Computed values

Within PBEsol, ScInGaN3 [P3m1] is found to have a hole conductivity effective mass (directional harmonic mean) of 0.647 m_e, a modulus of rigidity (Hill average) of 106.3 GPa, an E_VRH of 271.7 GPa, an elastic stiffness constant C11 of 377.4 GPa and an elastic stiffness constant C12 of 139.1 GPa. Within GLLB-SC, MgGeN2 [R-3m] is found to have a hole conductivity effective mass (directional harmonic mean) of 0.754 m_e. hexagonal LiBaAs [P-6m2, #187] was studied in WC, where its hole conductivity effective mass (directional harmonic mean) equals 0.129 m_e. In experiments on NaCl (Fm-3m), the shear modulus is 15 GPa (halite), the Young's modulus is 38.96 GPa (single crystal), the C11 is 49 GPa (rock-salt, 298 K) and the C12 is 12.7 GPa (single crystal, 298 K, adiabatic). NaCl was studied in PBEsol, where its hole conductivity effective mass (directional harmonic mean) equals 1.253 m_e, its modulus of rigidity (Hill average) equals 15.22 GPa, its E_VRH equals 38.16 GPa, its elastic stiffness constant C11 equals 54.88 GPa and its elastic stiffness constant C12 equals 11.31 GPa. Within SCAN, MgZnTe2 [P-4m2] (+1.6% biaxial strain in the (110) plane) is found to have a hole conductivity effective mass (directional harmonic mean) of 0.307 m_e. monoclinic ZnWO4 ((100) biaxial strain, ε = +2%) was studied in PBE (remark: doubtful), where its hole conductivity effective mass (directional harmonic mean) equals 1.487 m_e. tetragonal MgGa2GeN4 [I-4, #82] was studied in PBEsol (remark: doubtful), where its hole conductivity effective mass (directional harmonic mean) equals 0.483 m_e. tetragonal Na2HgO2 [I4/mmm, #139] (-4.5% biaxial strain in (001), no Poisson relaxation) was studied in PBE+D3(BJ) (remark: doubtful), where its hole conductivity effective mass (directional harmonic mean) equals 1.788 m_e.